DFT results

| compound | symmetry | case | method | remark | result |
|---|---|---|---|---|---|
| monoclinic Hf2SnGeTe6 | No. 8 | gap: G0W0, wavelength: 1064, thickness: 500 | an independent-particle absorption spectrum (r²SCAN+rVV10, shifted to G0W0's gap) | - | calculated height of the onset of absorption above the band gap 0.22 eV; absorption coefficient at 1064 nm 2.22 per μm; refractive index at 1064 nm 3.90; birefringence at 1064 nm 0.824 |
| monoclinic NbS2I2 | No. 12 | - | an independent-particle absorption spectrum (r²SCAN+D3, shifted to HSE06's gap) | by direct transitions alone, 0.44 eV above the indirect gap | photon energy at which absorption reaches 1 per μm 2.60 eV |